DFT results

formula	space group	method	L* value	a* value	CIELAB b*	C* (CIELAB color)
ordered Hg0.2Cd0.8O	No. 87	DFT-r2SCAN	55	0.00	0.00	0.00